Calculated properties

compound	symmetry	system	theory	remark	static relative permittivity	experiment
HfBa2O4	I4/mmm, No. 139	-	r2SCANh	-	27.7	-
MnCoMg6O8	P4/mmm, No. 123	-	r2SCAN+U and HSE06	-	11.3	-
ramsdellite TiO2	-	-	B3LYP	-	58.4	TiO2 (phase not stated): static permittivity = 87 (ceramic, at about 10 MHz, commercial substrate)
SrN3F	P21/m	-	r2SCAN+D3(BJ)	-	7.0	-
PtBa6S5	C2/m, No. 12	-	r2SCAN and r2SCAN+rVV10	-	13.1	-
BaSeBr	Immm	-4.5% uniaxial strain along [010]	DFT (PBEsol)	-	7.6	-
LuBa2SbO6	Fm-3m, No. 225	-	r2SCAN+D3(BJ)	-	19.6	-
NiYF5	C2/c, No. 15	-	r2SCAN+U and HSE06	-	6.4	-
CsIBr6	R-3m	-	DFT (PBEsol)	doubtful: two programs disagree under PBEsol	14.8	-
Sn4Sr4O11	P1, No. 1	-	r2SCAN meta-GGA	-	23.2	-
PdPtTeO6	P-31c	-	r2SCAN and HSE06	-	9.9	-
Ca3SSe2	Immm, No. 71	-	DFT (PBEsol)	-	12.1	-
TiBa2O4	P2_1/c, No. 14	-	HSE06 hybrid DFT	-	15.2	-
calcite-type ScBO3	R-3c	-	r2SCAN meta-GGA	-	13.1	-
ZnAlON	Pmc21	-	r2SCAN meta-GGA	-	9.0	-
Cd2MgPbTeSSe2	P1, No. 1	-	DFT (PBEsol)	-	12.7	-
Ga2CuLiSe4	I-4, No. 82	uniaxially strained by -0.75% along [110]	r2SCAN meta-GGA	-	9.6	-
Na2CS3	C2/c, No. 15	-	r2SCAN meta-GGA	-	7.9	-
Ba2GeS5	Cm	-	r2SCAN and r2SCAN+rVV10	-	12.4	-
HgNa2Cl4	Cmmm, No. 65	-	DFT (PBEsol)	-	6.8	-
B4AsP3	P6_3mc, No. 186	-	DFT (PBEsol)	doubtful	9.6	-
Ca2AlVO6	C2/m	-	r2SCAN meta-GGA	-	43.3	-
SrTe3O8	P42/m	-	r2SCAN meta-GGA	-	22.5	-
PtAg2F6	R-3, No. 148	sheared by +0.75% between the [1-100] and [0001] axes	DFT (PBEsol)	-	7.3	-